Task: estimate the r²SCAN+rVV10 result for Ba2SiTe4 in Pnma.
Answer: EFG tensor eigenvalue Vzz for Si 0.41 ×10²¹ V/m² and quadrupole asymmetry parameter for silicon 0.04

Q: What does r2SCAN give for Ag2GaAlSe4 in I-4?
A: The refractive index for light polarized perpendicular to the c axis is 2.636 and the nc is 2.584.